Y3NiPt2Zn3 in #189 was studied in r2SCAN meta-GGA, where its ħω_p equals 4.0 eV, its rms Fermi velocity √⟨v_F²⟩ equals 0.40 ×10⁶ m/s, its N(E_F) for both spins equals 0.73 per eV per atom, its total e–ph coupling constant equals 0.60, its transport electron-phonon coupling constant equals 0.61 and its λ_tr-weighted median phonon energy equals 12 meV.